Computed values

crystal; symmetry; functional; result
SnTiMg2O6; No. 146; PET-MAD-S 1.6 (machine-learned potential); unit-cell volume (hexagonal axes, Z = 3) 322.9 Å³
MoP2; No. 36; r²SCAN+D3(BJ); unit-cell volume (12 atoms) 174.2 Å³